Simulation summary

| crystal | symmetry | functional | result |
|---|---|---|---|
| Cs2PtI6 | Fm-3m | r2SCAN | unit cell volume (36 atoms) 1548 Å³ |
| PSY | Pnma | PET-OMAD-S (machine-learned potential) | unit cell volume 226.9 Å³; number of atoms in the cell 12 |
| As₂HfY | R-3m | r2SCAN | unit cell volume (hexagonal axes) 262.3 Å³; number of formula units Z 3; volume per atom 21.86 Å³ |
| TaWOs3Ir3 | P63/mmc | r2SCAN | unit cell volume 234.4 Å³; number of formula units Z 2 |
| BaB₅C₂N₂H₃ | Cmc2₁ | HSE06 | unit cell volume 524.2 Å³; number of atoms in the cell 52 |
| Ge4Si | R3m | PBEsol | unit cell volume (hexagonal axes) 665.3 Å³; number of formula units Z 6 |
| CrN₃Th₂ | Immm | r2SCAN | unit cell volume (Z = 2) 175.7 Å³ |
| Zn2GaTaN4 | I-4 | r2SCAN | unit cell volume (16 atoms) 196.2 Å³; volume per atom 12.26 Å³ |
| N₆Sc₅Y | P2/m | PBE | unit cell volume (Z = 1) 144.9 Å³ |
| Al₃Cu₅ | P3m1 | rVV10 | unit cell volume 108.5 Å³; number of atoms in the cell 8 |
| GaAlO3 | Cm | PW91 | unit cell volume (20 atoms) 209.4 Å³ |
| CsCl-type MgY | - | r²SCAN+D4 | unit cell volume (2 atoms) 55.06 Å³; volume per atom 27.53 Å³ |
| InSbSe2 | P3m1 | PBE | unit cell volume 163.3 Å³; number of formula units Z 1; volume per atom 40.82 Å³ |
| C₅Ti₃W₃ | Cm | PET-OMat-S (machine-learned potential) | unit cell volume (Z = 2) 245.1 Å³; volume per atom 11.14 Å³ |
| HfMg₄Te₆ | P-31m | r²SCAN+rVV10 | unit cell volume 301.8 Å³; number of atoms in the cell 11 |
| dipotassium hexachlorotungstate | Fm-3m | PET-OMat-S (machine-learned potential) | unit cell volume 1020 Å³; number of atoms in the cell 36 |
| CCdZnZr₄ | P-1 | HSE06 | unit cell volume (14 atoms) 268.3 Å³ |
| ZrSiO4 | Ima2 | PBEsol | unit cell volume (Z = 4) 608.4 Å³; volume per atom 25.35 Å³ |
| O₈Ta₃Ti | I-42m | HISS | unit cell volume 248.0 Å³; number of formula units Z 2 |
| Cd5BeSSe5 | P3m1 | PBEsol | unit cell volume 310.5 Å³; number of formula units Z 1; volume per atom 25.87 Å³ |
| cadmium carbodiimide | R-3m | PBEsol | unit cell volume (hexagonal axes) 104.2 Å³; number of formula units Z 3 |
| Cd2SnO4 | Fd-3m | BLYP | unit cell volume 853.1 Å³; number of formula units Z 8 |
| AlPtSn | F-43m | TPSS | unit cell volume (Z = 4) 236.7 Å³ |
| ordered TiGa₀.₇₅Al₀.₂₅ | Pmm2 | PBEsol | unit cell volume (8 atoms) 125.6 Å³; volume per atom 15.70 Å³ |